Q: What does perturbation theory (r²SCAN+U) give for double perovskite Ba2ZnMoO6 (temperature: 900, bands: hse06, carriers: electrons, doping: 19)?
A: The ε_inf specified in the AMSET settings is 4.9.

Task: estimate the perturbation theory (r²SCAN) result for Ga2SbAs (I-42d).
Answer: ε_inf specified in the AMSET settings 13.5